DFT results

r²SCAN predicts that the La–Y complex (La_{Zr}–Y_{Hf}) in ordered Hf0.5Zr0.5O2 in Pc (ordered mixed crystal) (remark: the host may rearrange around La_Zr–Y_Hf(+2); the host may rearrange around La_Zr(+1); the host may rearrange around Y_Hf(+1)) has a binding energy (positive if they attract) (La_Zr(+1) + Y_Hf(+1) → La_Zr–Y_Hf(+2)) of 0.40 eV.

HSE06 predicts that Mn on Ga's site next to interstitial Ga in wurtzite GaN in P63mc (remark: Mn_Ga–Ga_i(+2) has rearranged away from the named sites) has a binding energy (positive if they attract) (Fermi level at the valence band's top) of 0.76 eV and a binding energy (positive if they attract) (Fermi level at mid-gap) of 3.66 eV.

PBE0 gives the C–C complex (C_{O}–C_{O}) in m-HfO2 (remark: a level of C_O–C_O may be missing) a binding energy (positive if they attract) (C_O(+1) + C_O(+1) → C_O–C_O(+2)) of 6.25 eV, a binding energy (positive if they attract) (C_O(0) + C_O(+1) → C_O–C_O(+1)) of 5.80 eV, a binding energy (positive if they attract) (C_O(-1) + C_O(+1) → C_O–C_O(0)) of 4.98 eV, a binding energy (positive if they attract) (C_O(-2) + C_O(+1) → C_O–C_O(-1)) of 3.81 eV, a binding energy (positive if they attract) (C_O(-1) + C_O(-1) → C_O–C_O(-2)) of 2.52 eV and a binding energy (positive if they attract) (C_O(-2) + C_O(-2) → C_O–C_O(-4)) of -1.09 eV.

HSE06 predicts that the Hf–vacancy complex (Hf_{In}–V_{In}) in cubic In2O3 has a binding energy (positive if they attract) (Hf_In(+1) + v_In(-3) → Hf_In–v_In(-2)) of 1.50 eV.

r²SCAN predicts that the Ga–Hf complex (Ga_{Si}–Hf_{Si}) in alpha-quartz SiO2 (remark: Ga_Si–Hf_Si(-1) is lower with its parts further apart) has a binding energy (positive if they attract) (Ga_Si(-1) + Hf_Si(0) → Ga_Si–Hf_Si(-1)) of -0.14 eV.

HSE06 gives the Li–vacancy complex (Li_{Zn}–V_{In}) in ZnGaInO4 in P2/m (ordered mixed crystal) (remark: Li_Zn–v_In(-4) may not be converged; Li_Zn–v_In can rearrange into a lower defect) a binding energy (positive if they attract) (Fermi level at the conduction band's bottom) of -1.05 eV.

r²SCAN predicts that Al on Si's site next to Ge on Si's site in beta-Si3N4 in P63/m (remark: Al_Si–Ge_Si(-3) has rearranged away from the named sites; some electrons of Al_Si–Ge_Si(-3) may be the host's own) has a binding energy (positive if they attract) (Al_Si(-1) + Ge_Si(-2) → Al_Si–Ge_Si(-3)) of -0.68 eV.

HSE06 predicts that the Be–Si complex (Be_{Al}–Si_{Al}) in AlN has a binding energy (positive if they attract) (Be_Al(0) + Si_Al(+1) → Be_Al–Si_Al(+1)) of 0.08 eV and a binding energy (positive if they attract) (Be_Al(-1) + Si_Al(+1) → Be_Al–Si_Al(0)) of 0.63 eV.